DFT results

r2SCAN+rVV10+SOC run on Y2Al [I4/mcm, no. 140], on the lattice of Y2Ga finished: theoretical energy gap = 0.00 eV
HISS+SOC run on Cd2HfZrN4 [P2/m] finished: theoretical energy gap = 3.28 eV
GW (G0W0 from r2SCAN) run on YAgSe2 [P2_12_12_1, no. 19] finished: theoretical energy gap = 2.36 eV
rVV10 run on Er2CdS4 [Fd-3m] (remark: 4f levels left out) finished: theoretical energy gap = 1.10 eV [lab value: band gap 1.8 eV (spinel)]